4H hexagonal Ag, (0001) biaxial strain, ε = +2% by LDA => lowest optical phonon at the zone centre (negative if imaginary) 59.94 cm⁻¹
Cs2I3O8(IO3) [P6_3] by r²SCAN (remark: has imaginary modes; without LO-TO splitting) => highest zone-center phonon 848 cm-1